Simulation summary

Q: What does DFT-r2SCAN give for cubic PtPdSi (space group F-43m, #216)?
A: The lowest optical phonon at the zone centre (negative if imaginary) is 178.8 cm⁻¹, the mean linear thermal expansion coefficient at 300 K is 8.833 10⁻⁶/K, the mean Grüneisen parameter at 300 K is 2.146, the heat capacity at constant pressure at 300 K is 70.59 J/(mol K) and the entropy at 298.15 K is 94.62 J/(mol K).

Task: estimate the r2SCAN, harmonic result for orthorhombic YGeSi (space group Cmcm, #63) (element: Ge).
Answer: ratio of the lowest phonon gap's upper edge to its lower (1 if there is no gap) by r2SCAN 1.25, zero-point energy by r2SCAN 33.3 meV per atom, vibrational entropy at 298 K by r2SCAN 97.5 J/(mol K), mean frequency of Ge's vibrations by r2SCAN 115 cm⁻¹, mean force constant of Ge by r2SCAN 60 N/m and root-mean-square displacement of Ge along one axis at 0 K by r2SCAN 0.0464 Å

Task: estimate the DFT-r2SCAN result for monoclinic Rh2Al8Si (space group C2/m, #12).
Answer: energy above hull 72 meV/atom, cohesive energy 4.47 eV/atom, states at Fermi level 0.22 per eV per atom, unenhanced Sommerfeld coefficient 5.6 mJ/(mol K²) and density 4.46 g/cm³

Q: What does r2SCAN+U give for KCe2Br8 (space group P-1)?
A: The energy above hull is 53 meV/atom, the states at Fermi level is 0.79 per eV per atom, the unenhanced Sommerfeld coefficient is 20.5 mJ/(mol K²) and the density is 4.61 g/cm³.